## YSb₃Se₆ (space group P2₁/m, #11)
r2SCAN results
unit-cell volume (Z = 2): 576.6 Å³